Al₄GaN₂P₃ [I4̄m2, no. 119] by SG4 → single-crystal elastic constant C44 73.03 GPa, polycrystalline Poisson's ratio ν (Hill average) 0.293, Vickers hardness predicted by an empirical model 8.407 GPa, polycrystalline longitudinal elastic wave velocity vl 7.724 km/s, transverse sound velocity vt of the polycrystalline aggregate 4.177 km/s, Debye temperature (elastic) 556.2 K
La2TaNb3Ru4 [C222] by PBEsol → lowest optical phonon frequency at Γ (imaginary shown as negative) 69.79 1/cm
LaKSiTe₄ [P2₁, no. 4] by r²SCAN+rVV10 shifted to the HSE06 gap → calculated absorption onset energy minus bandgap 0.20 eV, photon energy at which the direct absorption coefficient reaches 10 μm⁻¹ 2.73 eV, absorption coefficient at 589 nm from direct transitions 0.44 per μm, ideal solar cell efficiency η (thickness L = 0.5 μm, direct absorption) 18.4 %
ZnAlAsS [Pmm2] by r²SCAN → theoretical density 3.90 g/cm³, ΔE vs. competing phases 45 meV per atom, E_coh 3.48 eV/atom
V₂RuO₅ [P2/c, no. 13] by HSE06 → calculated Eg^dir 1.60 eV, theoretical density 5.69 g/cm³
Rb3Li2ZnF9 [P-3m1] by HSE06 → size of the largest magnetic moment inside any zinc atomic sphere 0.37 μB, size of the largest magnetic moment inside any fluorine atomic sphere 0.24 μB
PbRh [P6/mmm, no. 191] by r²SCANh → length of lattice vector a 5.683 Å, c-axis lattice parameter 4.445 Å [measured: a = 5.678, c = 4.428 Å (CoSn type, X-ray diffraction)]
K2Y4Cu4Se9 [C2/m] by r²SCAN shifted to the HSE06 gap → refractive index in the long-wavelength limit 2.59, ε∞ 6.73, optical constant n at 589 nm 2.87, birefringence in the long-wavelength limit 0.126, 589 nm birefringence 0.195, photon energy at which the direct absorption coefficient reaches 1 μm⁻¹ 2.61 eV
BaZnP2O7 [P-1] by r²SCAN → Ba-projected mean phonon frequency 96 1/cm, Zn-projected mean phonon frequency 175 1/cm, P-projected mean phonon frequency 639 1/cm, O-projected mean phonon frequency 510 1/cm
SnNpTlSe₃ [P2₁/m, no. 11] by r²SCAN+rVV10 → formation energy -1.02 eV/atom
InPdCa [Pnma, no. 62] by r²SCAN → electrical resistivity of a square nanowire 8 nm wide at 300 K (r2SCAN) 22.2 uOhm cm
NiCo₂Sc₃ [P4/mmm, no. 123] by r²SCAN → Co local moment 1.22 μB, Ni local moment 0.19 μB